At the MACE-MPA-0 (machine-learned potential) level, VTa2C3 (P-3m1) shows a unit-cell volume (6 atoms) of 63.02 Å³ and a volume per atom of 10.50 Å³.